Cs2Cd2AsP (space group P4mm) by r2SCAN+rVV10 shifted to the HSE06 gap → RI at 589 nm (polarization ⊥ c) 3.40, index of refraction along c at a wavelength of 589 nm 3.12
CoFe2Mn2 (space group R-3m) by r2SCAN meta-GGA → formation enthalpy 0.07 eV atom⁻¹
InGaZnO4 (space group P2/m), Al on Zn's site next to a vacancy of In, an ordered alloy by HSE06 hybrid DFT (remark: Al_Zn–v_In(+1) can rearrange into a lower defect; the host may rearrange around Al_Zn–v_In(+1); Al_Zn–v_In can rearrange into a lower defect; the host may rearrange around v_In(0)) → binding energy (Al_Zn^{+1} + V_In^{0} ⇌ (Al_Zn-V_In)^{+1}, energy cost of separating the pair) 0.22 eV
F2FeO4PSr (space group P2_1/c) by r2SCAN+U → Sr rms displacement from equilibrium along a, ⟨u_a²⟩^(1/2), at 298 K 0.120 angstrom, u_rms(Sr) along b at 298 K 0.098 angstrom, Sr c-axis RMS displacement at 298 K 0.087 angstrom, Fe rms displacement from equilibrium along a, ⟨u_a²⟩^(1/2), at 298 K 0.073 angstrom, u_rms(Fe) along b at 298 K 0.076 angstrom, Fe c-axis RMS displacement at 298 K 0.068 angstrom